Computed values

[HSE06] KNdSe2 (R-3m): volume of the unit cell (hexagonal axes, Z = 3) = 372.9 Å³
[r²SCAN] Mn4O3F5 (Imm2): volume of the unit cell (Z = 2) = 273.6 Å³, volume per atom = 11.40 Å³
[PBEsol] Pb4SnS5 (R-3m): volume of the unit cell (hexagonal axes) = 758.6 Å³, number of atoms in the cell = 30
[PBEsol] PtSTe (P21/m): volume of the unit cell = 126.7 Å³, number of formula units Z = 2, volume per atom = 21.12 Å³
[r2SCAN+rVV10] La2MoO6 (I-42m): volume of the unit cell (Z = 2) = 295.0 Å³
[r²SCAN] BaGa4Se7 (Pc): volume of the unit cell (Z = 2) = 646.1 Å³
[r2SCAN+rVV10] C4H8Br2N4Zn (P21/c): volume of the unit cell (76 atoms) = 938.6 Å³
[LDA] BeCd3Te4 (P-43m): volume of the unit cell = 235.3 Å³, number of atoms in the cell = 8, volume per atom = 29.42 Å³
[PBE] orthorhombic Ni2Ge: volume of the unit cell = 144.0 Å³, number of atoms in the cell = 12
[r²SCAN] Ti3Nb2Pd (P4/mmm): volume of the unit cell (Z = 1) = 100.3 Å³
[r²SCAN] Co6NiGe4 (P3m1) (remark: doubtful): volume of the unit cell = 135.0 Å³, number of formula units Z = 1
[r2SCAN+rVV10] Rb2TeI2Cl4 (P-1): volume of the unit cell = 310.1 Å³, number of atoms in the cell = 9
[AM05] RbAuCl4 (C2/c): volume of the unit cell = 780.0 Å³, number of formula units Z = 4, volume per atom = 32.50 Å³
[PBEsol] ZrCoNi2Al4 (P4/mmm): volume of the unit cell (Z = 1) = 107.8 Å³
[MACE-MPA-0+D3(BJ) (machine-learned potential)] zinc blende ZnS: volume of the unit cell (Z = 4) = 155.9 Å³
[LDA] tausonite (SrTiO3): volume of the unit cell = 57.59 Å³, number of formula units Z = 1
[r2SCAN+D4] MoO2 (P63/mmc): volume of the unit cell = 68.10 Å³, number of atoms in the cell = 6, volume per atom = 11.35 Å³
[r²SCAN] ScPdSn (P-62c): volume of the unit cell = 349.9 Å³, number of formula units Z = 6
[SevenNet-0 (machine-learned potential)] CoPt2Ni3 (P-3m1): volume of the unit cell = 76.05 Å³, number of formula units Z = 1
[r2SCAN+rVV10] Gd2NiSiI (P63mc): volume of the unit cell (Z = 2) = 236.0 Å³
[SCAN] Ni2Ga3 (P-3m1): volume of the unit cell = 66.94 Å³, number of formula units Z = 1
[r²SCAN] Ti4Pt4SnSi3 (P-43m): volume of the unit cell = 210.9 Å³, number of atoms in the cell = 12, volume per atom = 17.58 Å³
[r²SCAN] MgZn2S3 (P31m): volume of the unit cell (12 atoms) = 247.3 Å³
[r2SCANh] ordered Cs0.5Rb0.5YSe2 (P-6m2): volume of the unit cell (8 atoms) = 251.8 Å³
[PBEsol] Co4Pd (R-3m): volume of the unit cell (hexagonal axes) = 171.5 Å³, number of atoms in the cell = 15, volume per atom = 11.43 Å³
[HSE06] chalcopyrite AgAlSe2: volume of the unit cell = 395.9 Å³, number of formula units Z = 4
[r²SCAN] As4Se4 (P21/c): volume of the unit cell (32 atoms) = 937.9 Å³, volume per atom = 29.31 Å³
[r²SCAN] AlGa2N3 (Imm2): volume of the unit cell = 133.0 Å³, number of atoms in the cell = 12
[r²SCAN] BaSr2SiO5 (I4/mcm): volume of the unit cell (Z = 4) = 535.7 Å³, volume per atom = 14.88 Å³
[r²SCAN] TcSiB (Pnma): volume of the unit cell = 133.2 Å³, number of formula units Z = 4, volume per atom = 11.10 Å³
[r²SCAN] TbAu6Zn6 (Immm): volume of the unit cell = 433.2 Å³, number of atoms in the cell = 26, volume per atom = 16.66 Å³
[r²SCAN] RhPt5Ge2 (P-1): volume of the unit cell (16 atoms) = 241.3 Å³